Calculated properties

[PBEsol+DMFT] orthorhombic Pt₆Ni₅Zn (space group Immm, orthorhombic): electronic heat capacity coefficient = 81.35 mJ/(mol K²)
[DFT (PBEsol)] cubic CoRh₃Si₈ (space group Pm-3m, cubic): average linear CTE at room temperature = 7.739 ppm/K, Grüneisen constant γ at room temperature = 1.552, C_p at room temperature = 266.9 J/(mol K), entropy (298.15 K) = 295.3 J/(mol K)
[r2SCAN meta-GGA] orthorhombic AgCuRhO₄ (space group Imma, orthorhombic): E_hull = 77 meV per atom, atomization energy per atom = 3.99 eV/atom, total DOS at the Fermi energy = 0.44 per eV per atom, band value of the electronic specific heat coefficient = 7.28 mJ/(mol K²), theoretical density = 6.76 g/cc
[r2SCAN meta-GGA] cubic Mg₂RhPd (space group Fm-3m, cubic): E_hull = 0.0 meV per atom, atomization energy per atom = 3.87 eV/atom, total DOS at the Fermi energy = 0.25 per eV per atom, band value of the electronic specific heat coefficient = 2.36 mJ/(mol K²), theoretical density = 7.10 g/cc
[r2SCAN meta-GGA] PdAl2 (space group Fm-3m): lowest zone-center optical phonon frequency (negative if imaginary) = 242.8 cm⁻¹, average linear CTE at room temperature = 9.477 ppm/K, Grüneisen constant γ at room temperature = 1.549, C_p at room temperature = 69.96 J/(mol K), entropy (298.15 K) = 85.56 J/(mol K)
[r2SCAN meta-GGA] tetragonal Sr₂PdPt₄Sb₃ (space group P-4m2, tetragonal): E_hull = 24 meV per atom, atomization energy per atom = 4.60 eV/atom, total DOS at the Fermi energy = 0.50 per eV per atom, band value of the electronic specific heat coefficient = 11.8 mJ/(mol K²), theoretical density = 10.59 g/cc, formation energy per atom including spin-orbit coupling = -0.761 eV/atom
[PET-MAD, harmonic, on a structure that the potential relaxed and DFT didn't] AgZn3ScSe5 (space group P3m1): upper-to-lower edge frequency ratio of the lowest phonon band gap (machine-learning potential, 1 if no gap) = 1, vibrational zero-point energy calculated with a machine learning force field = 26.8 meV per atom, vibrational entropy at 298 K by a learned potential = 384 J/(mol K)
[r2SCAN meta-GGA] orthorhombic Sc₃HfPt₄ (space group Pmmm, orthorhombic): E_hull = 58 meV per atom, atomization energy per atom = 6.38 eV/atom, total DOS at the Fermi energy = 0.61 per eV per atom, band value of the electronic specific heat coefficient = 11.52 mJ/(mol K²), theoretical density = 12.65 g/cc, formation energy per atom including spin-orbit coupling = -1.217 eV/atom
[r2SCAN meta-GGA] monoclinic K₂S₂O₅ (space group P2₁/m, monoclinic): vibrational entropy S_vib at T = 50 K = 33.3 J/(mol K), vibrational entropy S_vib at T = 100 K = 90.9 J/(mol K), vibrational entropy S_vib at T = 200 K = 177.3 J/(mol K), vibrational entropy S_vib at T = 298 K = 239.4 J/(mol K), vibrational entropy S_vib at T = 600 K = 369.0 J/(mol K), vibrational entropy S_vib at T = 1000 K = 475.2 J/(mol K)
[r2SCAN meta-GGA] monoclinic NbRhPt₄ (space group C2/m, monoclinic): E_hull = 45 meV per atom, atomization energy per atom = 6.25 eV/atom, total DOS at the Fermi energy = 0.85 per eV per atom, band value of the electronic specific heat coefficient = 12.06 mJ/(mol K²), theoretical density = 17.69 g/cc, formation energy per atom including spin-orbit coupling = -0.475 eV/atom
[r2SCAN meta-GGA] tetragonal Ti₂RhPt₉ (space group P4/mmm, tetragonal): E_hull = 31 meV per atom, atomization energy per atom = 6.12 eV/atom, total DOS at the Fermi energy = 0.90 per eV per atom, band value of the electronic specific heat coefficient = 25.4 mJ/(mol K²), theoretical density = 18 g/cc, formation energy per atom including spin-orbit coupling = -0.608 eV/atom
[PBEsol+DMFT] VTe2 (space group P63mc): electronic heat capacity coefficient = 15.537 mJ/(mol K²)